First-principles data

At the r²SCAN+U shifted to the HSE06 gap level, MgV2O2F6 (space group P1) shows a RI at 589 nm (vibration direction 41° from b) of 1.48, a RI at 589 nm (vibration direction 53° from b) of 1.69 and a refractive index at 589 nm for light polarized at 25° to a of 1.84.
According to r2SCAN, Co2Ni5Pt4 (space group C2/m) has an E_f of -0.02 eV atom⁻¹.